Simulation summary

r2SCAN predicts that F₈Ga₂RbTl (I4̄) has an ab-plane hole mass of 4.2 mₑ and a hole effective mass along c of 8.9 mₑ.

r2SCAN predicts that O₁₂PtSr₄Ti₃ (P4/m) has an ab-plane hole mass of 2.1 mₑ.

r2SCAN+rVV10 gives GeKPrSe₄ (P2₁) a hole eff. mass (b direction) of 0.27 mₑ, an effective hole mass along a direction 7° from the a axis of 3.3 mₑ and a hole eff. mass (7° from ab-plane normal) of 10 mₑ.

r2SCAN+U+rVV10 predicts that C₄H₁₂Cu₃Mo₂N₂O₁₀ (P1̄) has a m*h (10° off [110]) of 4.9 mₑ, a m*h (7° off [11̄0]) of 7.4 mₑ and a hole mass 2° off the c-axis of 28 mₑ.

r2SCAN+rVV10 gives C₁₃H₁₅Cl₂NO₃Ru (P1̄) a hole eff. mass (b direction) of 3.7 mₑ.

r2SCAN predicts that La₂Mo₂O₉ (P1) has a hole mass 6° off the c-axis of 3.1 mₑ, a m* of holes at 5° from the normal to (100) of 13 mₑ and a hole eff. mass (b direction) of 24 mₑ.

r2SCAN+rVV10 gives Ag₅Br₄F (R3m) an ab-plane hole mass of 1.3 mₑ.

r2SCAN+rVV10 gives C₂N₂S₂Sn (P1̄) a hole effective mass mh* at 2° from [010] of 0.44 mₑ, a m*h (26° off [101]) of 3.3 mₑ and a m*h (18° off [101̄]) of 4.7 mₑ.

r2SCAN+rVV10 gives As₂F₁₂Pb (P4̄m2) an ab-plane hole mass of 1.6 mₑ.

r2SCAN+rVV10 predicts that BaBr₅Cs₂Li (Cmc2₁) has a mh* (∥ a) of 8.8 mₑ, a hole effective mass along c of 12 mₑ and a hole eff. mass (b direction) of 24 mₑ.

r2SCAN gives Ag₂LiS₄U (P2/m) an effective hole mass along a direction 19° from the a axis of 0.28 mₑ, a hole eff. mass (b direction) of 1.0 mₑ and a hole eff. mass (19° from ab-plane normal) of 1.1 mₑ.

r2SCAN gives BaH₄Zn (I4₁/amd) an ab-plane hole mass of 0.63 mₑ and a hole effective mass along c of 1.0 mₑ.